First-principles data

r2SCAN run on rhombohedral YGaCO (R-3m, #166) finished: unit-cell volume (hexagonal axes, 24 atoms) = 328.3 Å³
PBEsol run on rhombohedral RuCo2PtAl4 (R-3m, #166) finished: unit cell volume (hexagonal axes) = 299.9 Å³, number of formula units Z = 3
r2SCAN run on orthorhombic BaHf2O5 (Fddd, #70) finished: volume of the unit cell = 1844 Å³, number of atoms in the cell = 128, volume per atom = 14.41 Å³
PBEsol run on HfZrTi2N4 (I4/mmm) finished: unit cell volume = 169.4 Å³, number of formula units Z = 2